Simulation summary

Within DFT-r2SCAN, MgHg5ZnTe7 (R3m) is found to have a unit cell volume (hexagonal axes, 42 atoms) of 1438 Å³ and a volume per atom of 34.24 Å³.

Within DFT-r2SCAN, In1 Rh1 Sn2 (Cmcm, no. 63) is found to have a unit cell volume of 344.3 Å³, a number of atoms in the cell of 16 and a volume per atom of 21.52 Å³.

Within DFT-PBE, Ni5 Pd3 (I4/mmm, no. 139) is found to have a unit cell volume (16 atoms) of 203.6 Å³.

Al2SiO5 (Cc) was studied in r2SCAN0, where its unit cell volume (128 atoms) equals 1153 Å³.

Within DFT-r2SCAN, O1 V1 (C2/m, no. 12) is found to have a unit cell volume of 197.4 Å³ and a number of atoms in the cell of 20.

AgC2Sb (P-1) was studied in r2SCAN+rVV10, where its unit cell volume (72 atoms) equals 1221 Å³.

Within DFT (LDA), Mg4S2SeTe (P3m1) is found to have a unit cell volume of 200.2 Å³ and a number of formula units Z of 1.

Within DFT (LDA), S2 Zr1 (I41/amd, no. 141) is found to have a unit cell volume (Z = 4) of 266.0 Å³.

Within DFT-PBEsol, Au1 Ba3 (Cmcm, no. 63) is found to have a unit cell volume (16 atoms) of 712.5 Å³.

Within DFT-PBEsol, Cu2 Ga1 Y2 (Cmmm, no. 65) is found to have a unit cell volume (Z = 2) of 193.2 Å³.

Within PET-MAD-S 1.6 (machine-learned potential), Li1 Os1 Sn1 V1 (F-43m, no. 216) is found to have a unit cell volume of 237.7 Å³ and a number of formula units Z of 4.

double perovskite Cs2NaScBr6 (Fm-3m, no. 225) was studied in DFT-HSE06, where its unit cell volume equals 1400 Å³ and its number of formula units Z equals 4.